Q: What does r²SCAN give for cubic Cl3Mo [Pm-3m, No. 221] (at 1.5 GPa)?
A: The cell length a is 4.739 Å, the crystallographic density Dx is 3.156 g cm⁻³, the average nearest-neighbor distance ⟨dNN⟩ is 2.370 Å, the minimum first-shell distance around Mo is 2.370 Å, the maximum distance from Mo to its first-shell neighbors is 2.370 Å and the ΔV/V is -2.220 %.
Experiment gives Cl3Mo (phase not stated) at ambient pressure a density of 3.74 g/cm³.

Task: estimate the HSE06 result for rhombohedral F6MoNi [R-3, No. 148] (+1.2% uniaxial strain along [0001]).
Answer: cell length a 5.179 Å, cell parameter along the c axis 14.06 Å, crystallographic density Dx 4.096 g cm⁻³, average nearest-neighbor distance ⟨dNN⟩ 1.959 Å, minimum first-shell distance around Mo 1.952 Å and maximum distance from Mo to its first-shell neighbors 1.952 Å